monoclinic Au1 Ga1 O1 Y4 (P21/m, no. 11); PBEsol; density of states within about 0.4 eV of the Fermi energy 0.445 states/eV per atom
SrCaSi4 (I-4m2), Zr substituting for Ca, 1 in 5; OFR2; density of states within about 0.4 eV of the Fermi energy 0.299 states/eV per atom